{"compound": "Ti8Cr", "space_group": "I4/mmm", "method": "r²SCAN", "cell volume [Å³]": 297.8, "number of atoms in the cell": 18, "volume per atom [Å³]": 16.55}
{"compound": "LaPd2Sb2", "space_group": "P4/nmm", "method": "PET-OMat-S (machine-learned potential)", "conventional cell volume (Z = 2) [Å³]": 232.8, "volume per atom [Å³]": 23.27}